EuPd5 [P6/mmm] by PET-OMat-S (machine-learned potential) => unit cell volume (6 atoms) 112.2 Å³
GeSn2C3 [P3m1] by r²SCAN-L => cell volume (Z = 2) 177.8 Å³
α-diniobium carbide [Pnma, no. 62] by DFT (PBEsol) => volume of the conventional unit cell (12 atoms) 165.4 Å³
Bi₆S₂Te₇ [C2/m, no. 12] by DFT (r2SCAN) => volume of the unit cell 1044 Å³, number of formula units Z 2